Computed values

r²SCAN gives Ge₂SeTe (P4/mmm) a cell volume V of 97.95 Å³ and a number of formula units Z of 1. SevenNet-l3i5 (machine-learned potential) predicts that FeCo₆Ni₂ (Immm) has a cell volume V of 195.9 Å³, a number of formula units Z of 2 and a volume per atom of 10.88 Å³. HSE12 predicts that Ag₃SbTe₄ (C2/m) has a cell volume V (Z = 2) of 428.7 Å³ and a volume per atom of 26.80 Å³. r²SCAN gives CaTa₂O₆ (P3̄1m) a cell volume V of 119.6 Å³, a number of formula units Z of 1 and a volume per atom of 13.29 Å³. PBEsol gives InGaAlP₃ (Imm2) a cell volume V of 262.5 Å³ and a number of formula units Z of 2. LDA gives WLi (Pmma) a cell volume V (Z = 2) of 60.06 Å³. r²SCAN gives SiO₂ (P2₁/c) a cell volume V of 616.0 Å³ and a number of formula units Z of 16. PET-OMAD-S (machine-learned potential) predicts that PdTe₂Se₃ (Pm) has a cell volume V (Z = 1) of 144.1 Å³ and a volume per atom of 24.02 Å³. PBEsol gives tetragonal BaO₂ (I4/mmm) a cell volume V (Z = 2) of 97.71 Å³ and a volume per atom of 16.29 Å³. PBE predicts that MnP-type PtGe has a cell volume V of 134.9 Å³, a number of atoms in the cell of 8 and a volume per atom of 16.87 Å³. r²SCAN predicts that Dy₂O₂Te (I4/mmm) has a cell volume V (Z = 2) of 190.3 Å³. HSE06 gives lapieite (CuNiSbS₃) a cell volume V of 469.4 Å³, a number of atoms in the cell of 24 and a volume per atom of 19.56 Å³.